First-principles data

According to r2SCAN+SOC, Ti3WRu2 [P4/mmm] has a unit cell volume of 89.41 Å³, a number of atoms in the cell of 6 and a volume per atom of 14.90 Å³.